compound & space group & method & imaginary refractive index k of the film at 193 nm & film refractive index at 193 nm \\
\hline
Ni$_7$Ta$_3$ & P$\bar{1}$ & r²SCAN+rVV10, with independent particles & 2.55 & 1.26 \\
KGaS2 & C2/c & r²SCAN with the gap of HSE06, with independent particles & 1.15 & 2.67 \\
Sn$_3$Rh$_7$H$_2$ & Cmmm & r²SCAN, with independent particles & 1.80 & 1.88 \\